First-principles data

| Formula | Symmetry | System | Method | Remark | Surface energy γ [J m-2] |
|---|---|---|---|---|---|
| monoclinic Fe₅C₂ | C2/c, #15 | (001) slab, FeC termination above Fe | DFT (r2SCAN) | - | 2.35 |
| tetragonal ordered In₀.₈Al₀.₂As | I4̄, #82 | (100) slab, 14.2-Å-thick slab | BEEF-vdW | doubtful: it includes the strain energy of another functional's geometry | 0.69 |
| orthorhombic Hf₂Nb₅Tc | Pmm2, #25 | (021) slab | DFT (r2SCAN) | - | 2.31 |
| rhombohedral Ba₂Mg₇ | R3̄m, #166 | (101̄1) slab | DFT (r2SCAN) | - | 0.59 |
| monoclinic LiGeTaO₅ | C2/c, #15 | (112̄) slab | DFT (r2SCAN) | - | 1.05 |
| cubic Ba₄TiAs₄ | P4̄3n, #218 | (110) slab | DFT (r2SCAN) | perhaps lowered by a distortion | 0.84 |
| trigonal Zn₂Mn₃Cr₄GeSe₃S₅ | P31m, #157 | (21̄1̄2) slab | DFT (r2SCAN) | - | 0.45 |
| triclinic BiNbO₄ | P1̄, #2 | (011) slab, O termination above O and O | DFT (r2SCAN) | - | 0.86 |